First-principles data

L21 MgSnNi2 by PET-OMat-S (machine-learned potential) → cell volume (16 atoms) 234.3 Å³
cubic Fe1 Ru1 Sn1 Zr1 (space group P-43m) by SevenNet-l3i5 (machine-learned potential) → unit-cell volume (16 atoms) 263.7 Å³
orthorhombic Cd1 S1 Se1 Zn1 (space group I212121) by DFT (PBE) → unit cell volume 393.6 Å³, number of formula units Z 4
hexagonal Tl (thallium metal) (space group P63/mmc) by DFT-LDA → cell volume V (2 atoms) 54.59 Å³
rhombohedral Ag1 Cu1 (space group R-3m) by EAM (force field) → conventional cell volume (hexagonal axes, Z = 3) 89.66 Å³, volume per atom 14.94 Å³
tetragonal Cr1 Mo1 Ni8 (space group P4/m) by BEEF-vdW → unit cell volume (Z = 1) 114.3 Å³, volume per atom 11.43 Å³
haydeeite (Cu3Mg(OH)6Cl2) by optB88-vdW → cell volume 195.7 Å³, number of atoms in the cell 18
alpha-lanthanum by CHGNet 0.3.0 (machine-learned potential) → volume of the unit cell (4 atoms) 151.0 Å³
trigonal Co5 Ge2 Ru2 Si2 (space group P3m1) by DFT (PBEsol) → unit cell volume 136.5 Å³, number of formula units Z 1
cubic Bi1 Cs1 Na2 (space group Fm-3m) by DFT (PBEsol) → unit cell volume 536.1 Å³, number of atoms in the cell 16
TiNbCd8 (space group P4/m) by DFT (PBEsol) → unit cell volume (10 atoms) 197.4 Å³
Hg3SeS2 (space group Cc) by r2SCAN+rVV10 → conventional cell volume (Z = 4) 640.3 Å³
monoclinic Mg1 O6 Si2 Zn1 (space group Cm) by DFT (PBEsol) → cell volume (20 atoms) 190.7 Å³, volume per atom 9.536 Å³
rhombohedral Be9 N1 (space group R-3m) by r2SCAN meta-GGA → volume of the unit cell (hexagonal axes, 30 atoms) 254.4 Å³
AgInCl4 (space group C2/m) by DFT-LDA → conventional cell volume (Z = 2) 275.7 Å³, volume per atom 22.98 Å³
orthorhombic C3 In2 P6 (space group Cmmm) by SevenNet-0 (machine-learned potential) (remark: doubtful: it relaxed to a cell whose proportions differ from the given one's by over 8%) → conventional cell volume (22 atoms) 558.6 Å³
Te (space group C2) by rVV10 → unit cell volume (6 atoms) 213.3 Å³
monoclinic Hf1 O4 Sn1 (space group C2/m) by DFT (PBEsol) → cell volume V 342.2 Å³, number of formula units Z 4
CaMg2P2 (space group P-3m1) by r2SCAN+rVV10 → unit cell volume (Z = 1) 106.9 Å³, volume per atom 21.38 Å³
tetragonal Ag2 Si1 Te4 Zn1 (space group I-4) by HSE06+D3 → cell volume (Z = 2) 455.2 Å³, volume per atom 28.45 Å³
orthorhombic Fe1 Hf2 Pb1 (space group Cmcm) by DFT (PBEsol) → cell volume V (16 atoms) 304.9 Å³
tetragonal Al1 Fe1 O4 (space group I41md) by CHGNet 0.3.0 (machine-learned potential) → volume of the conventional unit cell (Z = 4) 233.5 Å³
cubic Ga2 O7 Si2 (space group Fd-3m) by r2SCAN meta-GGA → unit cell volume (Z = 8) 755.7 Å³
cubic Au1 Ga1 Ni1 Ti1 (space group F-43m) by PET-OMat-S (machine-learned potential) → volume of the conventional unit cell (Z = 4) 239.3 Å³
monoclinic Rh1 Sc3 Si3 (space group C2/m) by r2SCAN meta-GGA → volume of the conventional unit cell 485.5 Å³, number of atoms in the cell 28
tetragonal Ga1 Si1 V4 (space group P4/mmm) by HSE06 hybrid DFT → volume of the unit cell (6 atoms) 78.72 Å³
monoclinic Hf1 O8 Zr3 (space group Pm) by r2SCAN meta-GGA → conventional cell volume 120.8 Å³, number of formula units Z 1
orthorhombic Ge1 Mo2 Si3 (space group Amm2) by r2SCAN meta-GGA → volume of the unit cell 165.5 Å³, number of formula units Z 2, volume per atom 13.79 Å³
FeCo3Al2 (space group P4/mmm) by PET-OMat-S (machine-learned potential) → unit cell volume (Z = 1) 69.79 Å³
rhombohedral InGaZnO4 (IGZO) (space group R3m) by MACE-MPA-0 (machine-learned potential) → unit cell volume (hexagonal axes) 256.4 Å³, number of atoms in the cell 21
In2Au3Sb5 (space group R3m) by RPBE → unit-cell volume (hexagonal axes, 30 atoms) 1007 Å³, volume per atom 33.55 Å³
orthorhombic Ce1 H5 Mn1 (space group Cmcm) by r2SCAN meta-GGA → unit-cell volume (Z = 4) 238.0 Å³